Simulation summary

| Crystal | Space group | Theory | Remark | Result |
|---|---|---|---|---|
| Al5P2As3 | C2 | BEEF-vdW | - | hole mass (harmonic mean over directions) 0.303 m_e |
| CsW2O6 | No. 141 | r2SCAN+U | - | nearest neighbours (W–O) 1.93 Å; nearest neighbours (Cs–O) 3.25 Å |
| NbWMo2Si8 | No. 123 | HISS | without LO-TO splitting | highest zone-center phonon frequency 461 cm-1 |
| MnAl5 | P-62m | PET-OMat-S (machine-learned potential) | - | lowest optical phonon at the zone centre (negative if imaginary) 115.2 cm⁻¹ |